Computed values

Crystal  Space group  Case  Theory  Result
Ca2Ni3CuSiGe  P3m1  1 + 1 superlattice  SevenNet-0 (machine-learned potential)  Hill-averaged shear modulus G_H 30.58 GPa; isotropic Young's modulus in the Voigt–Reuss–Hill (VRH) scheme 79.27 GPa; elastic stiffness coefficient c11 169.5 GPa; elastic stiffness coefficient c12 69.75 GPa; elastic stiffness coefficient c13 25.26 GPa; elastic stiffness coefficient c33 72.98 GPa
CuLuSeTe3Zn2  No. 160  carriers: electrons  hybrid DFT (HSE06)  minimum vertical separation between the two lowest conduction bands near the CBM (HSE06, up to 5 eV) 1.35 eV; limited density-of-states mass m_d for electrons with the HSE06 hybrid functional 1.51 m_e